DFT results

Crystal, Space group, Case, Functional, Remark, Result
hexagonal yttrium hexacyanocobaltate, "P6₃/mmc, #194", -, r²SCAN, -, me* (∥ ab) 1.8 m_0; effective electron mass in the c direction 1.6 m_0
rhombohedral ordered CaAs₀.₅P₀.₅, "R3m, #160", -, r2SCAN+rVV10, -, effective mass of electrons 0.26 m_0
CdZn3S2Te2, Pm, -, LDA, -, lowest zone-centre optic mode frequency (negative when imaginary) 37.89 cm⁻¹
Ce2I3Br2, C2/m, -, r2SCAN+U, -, saturation magnetization 0.13 T
Al2P2SeS5, Cm, -, r2SCAN+D3(BJ), doubtful, mh* (harmonic average over directions) 0.527 m_0
rhombohedral YInGa₂Br₆ (yttrium indium gallium bromide), "R3, #146", -, HSE06, -, theoretical energy gap 3.6 eV
tetragonal YRu₄B₄ (yttrium ruthenium boride), "I4₁/acd, #142", -, r²SCAN, -, reflectance at 450 nm 53 %; reflectance at 550 nm 56 %; reflectance at 633 nm 57 %; reflectance at 650 nm 57 %
Na₂Se(110) [Fm-3m] covered by BaSe(100) [Fm-3m], -, -, r2SCAN+rVV10, -, ideal work of separation 0.656 J m⁻²; minimum interfacial distance 2.98 Å; interfacial dipole -0.506 eV
Ba5Ta4O15, P-3m1, "Hf substituting for Ta (3-fold site), 1 in 4", r²SCAN, doubtful, ΔE_sub 1.8 eV
orthorhombic AgCuHgGeSe₄, "Ama2, #40", uniaxially strained by -2.4% along [100], CHGNet 0.3.0 (machine-learned potential), -, average volume per atom 26 Å³/atom
trigonal Zr₂TiNb₃N₆ (zirconium titanium niobium nitride), "P3m1, #156", "neutral nitrogen vacancy (site 1 of 6), 48-atom simulation cell", HSE06, -, D(E) averaged from about 0.4 eV below to about 0.4 eV above EF 0.293 states/eV per atom
monoclinic C₄H₄N₆S₂, "C2/c, #15", pressurized to 8 GPa, rVV10, -, mh* (harmonic average over directions) 1.866 m_0
a-Ge₂₉Si₃₂Se₃₉, -, -, r2SCAN+rVV10, a learned potential made the glass, mean Born effective charge of germanium 0.89 e; mean Born effective charge of selenium -1.65 e; mean Born effective charge of silicon 1.18 e
monoclinic germanium tetrafluoride, "C2/c, #15", "+3% biaxial strain in (010), no Poisson relaxation", vdW-DF-cx, -, effective mass of electrons 1.13 m_0
hexagonal intermetallic PrOs₂, "P6₃/mmc, #194", -, r²SCAN, -, "plasma energy ħω_p 3.81 eV; Fermi-surface rms average of vF 3.24 ×10⁵ m/s; electrical resistivity times electron MFP 11.8 ×10⁻¹⁶ Ω m²; ωp,min 3.76 eV; max. plasma freq. 3.84 eV; resistivity scaling figure of merit ρλ for the best axis 11.4 ×10⁻¹⁶ Ω m²"
trigonal Hf₃NbS₈ (hafnium niobium sulfide), "P-3m1, #164", "bromine-for-sulfur substitution (site 3 of 4), 1/24 substitution", LDA, doubtful: it includes the strain energy of another functional's geometry, ΔE_sub -0.1 eV